First-principles data

Mn2RhIr9 [P4/mmm]; r2SCAN meta-GGA; E_above_hull: 23 meV per atom; E$_{coh}$: 6.49 eV/atom; Fermi-level density of states: 0.88 per eV per atom; unrenormalized Sommerfeld coefficient γ$_0$: 24.7 mJ/(mol K²); mass per unit volume: 19.24 g/cm^3; E$_{form}$ (SOC): -0.165 eV/atom
Sc$_2$NiRh$_5$B$_2$ (scandium nickel rhodium boride) [P4/mbm]; r2SCAN meta-GGA; E_above_hull: 24 meV per atom; E$_{coh}$: 5.98 eV/atom; Fermi-level density of states: 0.47 per eV per atom; unrenormalized Sommerfeld coefficient γ$_0$: 11.2 mJ/(mol K²); mass per unit volume: 8.81 g/cm^3
Np$_2$Sb (neptunium antimonide) [P6$_3$/mmc]; r2SCAN meta-GGA; E_above_hull: 372 meV per atom; E$_{coh}$: 4.12 eV/atom; Fermi-level density of states: 1.47 per eV per atom; unrenormalized Sommerfeld coefficient γ$_0$: 10.41 mJ/(mol K²); mass per unit volume: 14.98 g/cm^3; E$_{form}$ (SOC): -0.358 eV/atom
Ba4Al3Si [Pmm2]; r2SCAN meta-GGA; E_above_hull: 68 meV per atom; E$_{coh}$: 3.24 eV/atom; Fermi-level density of states: 0.33 per eV per atom; unrenormalized Sommerfeld coefficient γ$_0$: 6.24 mJ/(mol K²); mass per unit volume: 3.73 g/cm^3